Calculated properties

Au₂Hf₃Zr₄N₆ (gold hafnium zirconium nitride) in R-3m, no. 166 / r2SCAN meta-GGA / density ρ: 11.35 g/cc / formation energy ΔE_cp relative to the most competing phases: 67 meV per atom / cohesive energy (E_coh): 6.80 eV per atom / N(E_F): 0.28 per eV per atom